Computed values

Q: What does r2SCAN+rVV10 shifted to the HSE06 gap give for AuC3NH5Cl [P2_1/m, #11]?
A: The zero-frequency electronic refractive index is 1.85, the high-frequency dielectric constant is 3.42, the refractive index at a wavelength of 589 nm is 1.90, the Δn (long-wavelength limit) is 0.372, the birefringence (λ = 589 nm) is 0.402 and the Abbe coefficient is 25.

Q: What does r2SCAN+U give for KCr(C2O4)2·2H2O [C2/m, #12]?
A: The onset of opposite-spin states below the top of the valence band is 0.29 eV and the width of the fully spin-polarized energy window above the CBM is 0.07 eV.